At the DFT-r2SCAN level, Tl2CuInF6 [Fm-3m] shows a shortest In–F distance of 2.10 angstrom, a shortest Cu–F distance of 2.18 angstrom and a shortest Tl–F distance of 3.03 angstrom.

According to DFT-r2SCAN, Sr5Zn [P4/mmm] has a shortest Sr–Zn distance of 3.42 angstrom and a shortest Sr–Sr bond length of 3.70 angstrom.

At the DFT-r2SCAN level, PrRu2B2 [Fddd] shows a shortest Ru–B distance of 2.08 angstrom and a shortest Pr–B distance of 2.93 angstrom.

At the DFT-r2SCAN level, LaAsO [P21/m] shows a shortest La–O distance of 2.38 angstrom and a shortest As–As bond length of 2.48 angstrom.

According to r²SCAN+U, UTa3O10 [Fddd] has a shortest Ta–O distance of 1.85 angstrom and a shortest U–O distance of 1.88 angstrom.

At the DFT-r2SCAN level, BaYIn [P4/nmm] shows a shortest Y–In distance of 3.15 angstrom and a shortest Ba–In distance of 3.53 angstrom.

According to DFT-r2SCAN, HfFeAl5 [P4/mmm] has a shortest Fe–Al distance of 2.42 angstrom, a shortest Al–Al bond length of 2.60 angstrom and a shortest Hf–Al distance of 2.89 angstrom.

At the DFT-r2SCAN level, Na3Y3NpS8 [R-3m] shows a shortest Np–S distance of 2.70 angstrom, a shortest Y–S distance of 2.75 angstrom and a shortest Na–S distance of 2.93 angstrom.

At the DFT-r2SCAN level, MgPdTe [C2] shows a shortest Mg–Pd distance of 2.68 angstrom and a shortest Pd–Te distance of 2.71 angstrom.

According to r²SCAN+U, BiCo2O6 [P-31m] has a shortest Co–O distance of 1.86 angstrom and a shortest Bi–O distance of 2.15 angstrom.

At the r²SCAN+U level, CuFe5O8 [F-43m] shows a shortest Fe–O distance of 1.92 angstrom and a shortest Cu–O distance of 1.98 angstrom.

At the DFT-r2SCAN level, Fr3InGa8 [I-4m2] shows a shortest Ga–Ga bond length of 2.46 angstrom, a shortest In–Ga distance of 2.77 angstrom, a shortest Fr–Ga distance of 3.81 angstrom and a shortest Fr–Fr bond length of 3.82 angstrom.

According to DFT-r2SCAN, CuAl [P6/mmm] has a shortest Cu–Al distance of 2.49 angstrom and a shortest Cu–Cu bond length of 2.49 angstrom.

At the r²SCAN+U level, RbNp(PO4)2 [C2/m] shows a shortest P–O distance of 1.48 angstrom, a shortest Np–O distance of 2.08 angstrom and a shortest Rb–O distance of 3.00 angstrom.

At the DFT-r2SCAN level, La2Ni4Sn3Sb [P-4m2] shows a shortest Ni–Sb distance of 2.56 angstrom, a shortest Ni–Sn distance of 2.56 angstrom and a shortest La–Ni distance of 3.30 angstrom.

At the DFT-r2SCAN level, SrAcON [P4/mmm] shows a shortest Ac–O distance of 2.66 angstrom and a shortest Sr–N distance of 2.66 angstrom.

According to DFT-r2SCAN, Rb3HgF6 [P21/c] has a shortest Hg–F distance of 2.09 angstrom and a shortest Rb–F distance of 2.69 angstrom.

According to DFT-r2SCAN, AcCuPuO6 [C2] has a shortest Cu–O distance of 1.94 angstrom, a shortest Pu–O distance of 1.94 angstrom and a shortest Ac–O distance of 2.47 angstrom.

At the r²SCAN+rVV10 level, Ba2MgS3 [Pnma] shows a shortest Mg–S distance of 2.43 angstrom and a shortest Ba–S distance of 3.10 angstrom.

According to r²SCAN+rVV10, Rb4LaCe3S8 [R-3m] has a shortest Ce–S distance of 2.88 angstrom, a shortest La–S distance of 2.91 angstrom and a shortest Rb–S distance of 3.34 angstrom.

According to DFT-r2SCAN, ZrMn6GaGe5 [P-6m2] has a shortest Mn–Ge distance of 2.51 angstrom, a shortest Mn–Ga distance of 2.53 angstrom, a shortest Ge–Ge bond length of 2.64 angstrom and a shortest Zr–Ge distance of 2.76 angstrom.

According to DFT-r2SCAN, CoNi8Ir2 [C2/m] has a shortest Ni–Ni bond length of 2.45 angstrom, a shortest Co–Ni distance of 2.46 angstrom and a shortest Ni–Ir distance of 2.49 angstrom.

At the DFT-r2SCAN level, Eu3BN3 [P4/mmm] shows a shortest B–N distance of 1.36 angstrom and a shortest Eu–N distance of 2.34 angstrom.

At the DFT-r2SCAN level, Sc6Mg2C [Fm-3m] shows a shortest Sc–C distance of 2.25 angstrom and a shortest Sc–Mg distance of 3.27 angstrom.